Calculated properties

At the r2SCAN+rVV10 shifted to the HSE06 gap level, Na(NO3)2(O2) [P-1] shows a refractive index at 589 nm (at 42° from b) of 1.21, a refractive index at 589 nm (at 43° from a) of 1.39 and a refractive index at 589 nm (at 52° from a) of 2.21.

At the r2SCAN shifted to the HSE06 gap level, monoclinic TlCuTiSe3 [#11] shows a refractive index at 589 nm (along b) of 3.60, a refractive index at 589 nm (at 14° from a) of 3.63 and a refractive index at 589 nm (at 37° from c) of 4.40.